First-principles data

ZnNiGe2O6 (R3), temperature: 300 by Boltzmann equation in r2SCAN+U (remark: without scattering by spins) → κ_l,avg (300 K, phonon BTE, r2SCAN+U) 11.45 W/m·K, lattice thermal conductivity along the least conductive direction at 300 K (BTE, r2SCAN+U) 9.84 W/m·K, κ_lat anisotropy ratio (max/min) at 300 K from BTE calculations using r2SCAN with a Hubbard U correction 1.24